DFT results

NiCoLaGe2 (I-4m2, no. 119) was studied in r2SCAN meta-GGA, where its magnetic moment at the Co site equals 1.40 Bohr magnetons and its magnetic moment at the Ni site equals 0.30 Bohr magnetons.
Within r2SCAN meta-GGA, Re2Lu5O12 (C2/m, no. 12) is found to have a shortest Re–O bond length of 1.94 Å and a shortest Lu–O bond length of 2.14 Å.
Within r2SCAN+rVV10, melt-quenched amorphous B54N46 (at.%, 2.716 g/cc) (remark: a learned potential made the glass; this method failed its lab check; its conductivities tend to be low) is found to have an Allen–Feldman thermal conductivity κAF at T = 100 K of 0.444 W/m·K, an Allen–Feldman thermal conductivity κAF at T = 150 K of 0.829 W/m·K, an Allen–Feldman thermal conductivity κAF at T = 200 K of 1.22 W/m·K, an Allen–Feldman thermal conductivity κAF at T = 250 K of 1.58 W/m·K, an Allen–Feldman thermal conductivity κAF at T = 400 K of 2.33 W/m·K and an Allen–Feldman thermal conductivity κAF at T = 500 K of 2.63 W/m·K.
CoMn3V2Si2 (R3m, no. 160) was studied in r2SCAN meta-GGA, where its volume equals 11.0 Å³/atom.
Within r2SCAN meta-GGA, BeZn2MgO4 (I-42m, no. 121) is found to have an elastic stiffness constant C11 of 212 GPa, an elastic stiffness constant C12 of 131 GPa, an elastic stiffness constant C13 of 138 GPa, an elastic stiffness constant C33 of 191 GPa, an elastic stiffness constant C44 of 96.3 GPa and an elastic stiffness constant C66 of 83.5 GPa.
Within HSE06 + spin-orbit coupling, AuN2Te (P-1, no. 2) is found to have an undoped Seebeck coefficient along the best-conducting direction at 600 K of -311 uV/K, an undoped Seebeck coefficient along the best-conducting direction at 900 K of -254 uV/K, a S (undoped, second-best conducting axis, 600 K) of 550 uV/K and a S (undoped, second-best conducting axis, 900 K) of 414 uV/K.
RbKGa2Cl8 (R-3) was studied in r2SCAN+rVV10, where its electron density-of-states effective mass equals 0.58 m0, its 300 K effective density of conduction-band states NC equals 1.1e+19 per cm³, its splitting between the lowest and second-lowest conduction bands equals 0.63 eV, its effective mass of a hole (m*h) equals 11 m0, its DOS effective mass m*_DOS (holes) equals 14 m0 and its effective DOS Nv (T = 300 K) equals 1.3e+21 per cm³.
Experimentally, MgS (Fm-3m) has a formation enthalpy of -84.39 kcal/mol (298 K). rock-salt MgS (Fm-3m, no. 225) was studied in SCAN, where its heat of formation equals -1.69 eV per atom.
Within r2SCAN meta-GGA, a substitutional F impurity at the C site (F_{C}) in GaNb2C MAX phase (P63/mmc, no. 194) (site fraction 1/8) is found to have a lattice parameter a of 3.093 Å, a c lattice constant of 13.97 Å, an average distance from the dopant site to its 6 nearest neighbors of 2.369 Å and a ΔV/V (per-atom volumes) of 0.107 %.
Within r2SCAN meta-GGA, LaRh3Pt2 (P6/mmm) is found to have an ε″ (interband, 3 eV) of 15 and an ε″ (interband, 5 eV) of 8.7.
The 119Sn Mössbauer spectrum of pyrochlore Sn2Pr2O7 was studied in r2SCAN meta-GGA, where its Sn Mössbauer isomer shift with respect to CaSnO3 or SnO2 equals 0.13 mm/s, its ΔEQ(Sn) equals -0.51 mm/s, its tin electric field gradient (Vzz) equals 6.20 ×10²¹ V/m² and its quadrupole asymmetry parameter for tin equals 0.00.
Within r2SCAN meta-GGA, TcAg2F6 (P42/mnm, no. 136) is found to have a Curie temperature of 2.2 K, a mean-field ordering temperature of 3.5 K, a Curie-Weiss temperature θCW of 3.5 K, a spin wave (SW) bandwidth WSW of 1.3 meV, a spin-wave stiffness of 2.3 meV Å² and an Aex of 0.02 pJ/m.
Ta2Ba4O9 (P321, no. 150) was studied in r2SCAN meta-GGA, where its energy gain on self-trapping of an excess electron equals 0.48 eV, its electron polaron level below the CBM equals 1.71 eV and its EST (electron localised on a metal or metalloid) equals 0.48 eV.
PuNiAcS4 (P-1, no. 2) was studied in r2SCAN meta-GGA, where its net magnetic moment μ equals 0.00 μB/atom.
Ho3N2 (P-3m1) was studied in r2SCAN meta-GGA, where its electron-phonon resistivity at 300 K equals 25.2 μΩ cm.
CsTlNiI4 (P21/m) was studied in r2SCAN+U+rVV10, where its Cs 5p orbital occupancy per atom equals 6.0, its DOS-weighted average of E − E_VBM over occupied Cs 5p states equals -7.52 eV, its Tl 6s orbital occupancy per atom equals 2.0, its DOS-weighted average of E − E_VBM over occupied Tl 6s states equals -3.86 eV, its Tl 6p orbital occupancy per atom equals 0.9 and its Ni 3d orbital occupancy per atom equals 8.4.